DFT results

compound	symmetry	functional	largest spin moment within a sphere without 4f moments [μB]
CrDyTeO$_{6}$	#163	r2SCAN+U	2.42